Calculated properties

In2O3 (C2/m, No. 12) was studied in DFT-PBEsol, where its unit-cell volume equals 262.2 Å³, its number of formula units Z equals 4 and its volume per atom equals 13.11 Å³.